When Sc2Fe2In (space group C2/m, monoclinic) is calculated with DFT-r2SCAN, the Vzz at the In nucleus is -1.42 ×10²¹ V/m², the (Vxx − Vyy)/Vzz at the In site is 0.67, the magnitude of e²qQ/h at the In site is 26.5 MHz and the In NQR frequency ν_NQR (highest line) is 4.25 MHz.

We ran DFT-r2SCAN on LaTaSn (space group P4/nmm, tetragonal) and found that its Vzz at the La nucleus is -2.36 ×10²¹ V/m², its (Vxx − Vyy)/Vzz at the La site is 0.00, its magnitude of e²qQ/h at the La site is 11.7 MHz, its La NQR frequency ν_NQR (highest line) is 2.51 MHz, its Vzz at the Ta nucleus is 6.71 ×10²¹ V/m² and its (Vxx − Vyy)/Vzz at the Ta site is 0.00.

When Ti4Mo3Ni (space group Pmmm, orthorhombic) is calculated with DFT-r2SCAN, the Vzz at the Ni nucleus is 2.93 ×10²¹ V/m², the (Vxx − Vyy)/Vzz at the Ni site is 0.86, the magnitude of e²qQ/h at the Ni site is 11.5 MHz and the Ni NQR frequency ν_NQR (highest line) is 6.40 MHz.

When NaMn3(CO3)4 (space group R32, rhombohedral) is calculated with r2SCAN+U, the Vzz at the Na nucleus is -0.69 ×10²¹ V/m², the (Vxx − Vyy)/Vzz at the Na site is 0.00, the magnitude of e²qQ/h at the Na site is 1.73 MHz, the Na NQR frequency ν_NQR (highest line) is 0.866 MHz, the Vzz at the Mn nucleus is -1.45 ×10²¹ V/m² and the (Vxx − Vyy)/Vzz at the Mn site is 0.27.

We ran DFT-r2SCAN on Ba6RhPdIn (space group P312, trigonal) and found that its Vzz at the Ba nucleus is 7.58 ×10²¹ V/m², its (Vxx − Vyy)/Vzz at the Ba site is 0.91, its magnitude of e²qQ/h at the Ba site is 43.2 MHz, its Ba NQR frequency ν_NQR (highest line) is 24.5 MHz, its Vzz at the Rh nucleus is -0.29 ×10²¹ V/m² and its (Vxx − Vyy)/Vzz at the Rh site is 0.00.

We ran DFT-r2SCAN on Sc3NiIr2 (space group Cmmm, orthorhombic) and found that its Vzz at the Ni nucleus is 0.93 ×10²¹ V/m², its (Vxx − Vyy)/Vzz at the Ni site is 0.16, its magnitude of e²qQ/h at the Ni site is 3.64 MHz and its Ni NQR frequency ν_NQR (highest line) is 1.83 MHz.

When FrK2Sc(PO4)2 (space group P-3m1, trigonal) is calculated with DFT-r2SCAN, the Vzz at the Sc nucleus is 1.55 ×10²¹ V/m², the (Vxx − Vyy)/Vzz at the Sc site is 0.00, the magnitude of e²qQ/h at the Sc site is 8.26 MHz, the Sc NQR frequency ν_NQR (highest line) is 1.77 MHz, the Vzz at the P nucleus is -2.49 ×10²¹ V/m² and the (Vxx − Vyy)/Vzz at the P site is 0.00.

We ran DFT-r2SCAN on Y2HfGe2 (space group P4/mbm, tetragonal) and found that its Vzz at the Y nucleus is -2.39 ×10²¹ V/m², its (Vxx − Vyy)/Vzz at the Y site is 0.18, its Vzz at the Hf nucleus is 19.1 ×10²¹ V/m², its (Vxx − Vyy)/Vzz at the Hf site is 0.00, its magnitude of e²qQ/h at the Hf site is 1557 MHz and its Hf NQR frequency ν_NQR (highest line) is 334 MHz.